{"compound": "GeAs4O12", "space_group": "Pbcn", "method": "r²SCAN", "computed band gap [eV]": 3.12}
{"compound": "HgGa₂S₂Se₂", "space_group": "C2, no. 5", "method": "GW (G0W0@r²SCAN)", "computed band gap [eV]": 2.38}
{"compound": "palladium antimonide (Pd₃Sb₂)", "space_group": "Ibam, no. 72", "method": "GGA-PBEsol", "computed band gap [eV]": 0.00}
{"compound": "intermetallic CaHfBi₂", "space_group": "R3m, no. 160", "method": "r²SCAN+rVV10", "computed band gap [eV]": 0.00}
{"compound": "CsRb3InHf2ZrSbO12", "space_group": "P3m1", "method": "GGA-PBEsol", "computed band gap [eV]": 2.98}
{"compound": "strontium cobalt tantalum oxide (Sr₂CoTaO₆)", "space_group": "C2/m, no. 12", "method": "HSE", "computed band gap [eV]": 3.97}
{"compound": "alpha-beryllium hydride", "space_group": "Ibam, no. 72", "method": "HSE", "computed band gap [eV]": 6.72}
{"compound": "dizirconium silicide (Zr₂Si)", "space_group": "P6̄2m, no. 189", "method": "LDA (VWN)", "computed band gap [eV]": 0.00, "experimental value": "Zr2Si (tetragonal, I4/mcm): band gap = 0 eV (metallic, no gap)"}
{"compound": "sodium uranium plutonium nitride (Na₃U₂PuN₆)", "space_group": "C2/m, no. 12", "method": "HSE", "computed band gap [eV]": 2.04}
{"compound": "CuAlGeTe₄", "space_group": "I4̄, no. 82", "method": "r²SCAN+rVV10", "computed band gap [eV]": 0.34}
{"compound": "Ac2(CN2)Se2", "space_group": "C2/m", "method": "HSE", "computed band gap [eV]": 3.71}
{"compound": "Na3La2SmS6", "space_group": "C2/m", "method": "HSE", "remark": "4f levels left out", "computed band gap [eV]": 3.25}
{"compound": "Sc2TeS", "space_group": "P63/mmc", "system": "(11-20) surface, 9.5 Å film", "method": "r²SCAN", "computed band gap [eV]": 0.00}
{"compound": "C₆H₈ClNO", "space_group": "P2₁/c, no. 14", "method": "HSE", "computed band gap [eV]": 4.35}
{"compound": "intermetallic Mg₃Al₂", "space_group": "P4₁32, no. 213", "method": "r²SCAN", "computed band gap [eV]": 0.00, "experimental value": "Mg3Al2 (phase not stated): band gap = 0 eV (metallic, no gap)"}
{"compound": "rubidium manganese phosphide (RbMnP)", "space_group": "P4/nmm, no. 129", "method": "HSE", "computed band gap [eV]": 1.94}